[r2SCAN meta-GGA] KZrO3 [C2/m]: conventional cell volume = 289.7 Å³, number of atoms in the cell = 20
[r2SCAN meta-GGA] LiCu2VS4 [Fmm2]: volume of the unit cell = 643.2 Å³, number of atoms in the cell = 32, volume per atom = 20.10 Å³
[r2SCAN+rVV10] HgGa2Si2Se2 [R-3m]: cell volume V (hexagonal axes, 21 atoms) = 519.3 Å³
[HSE06 hybrid DFT] In3AlAs2Sb2 [Cmm2]: cell volume (16 atoms) = 482.0 Å³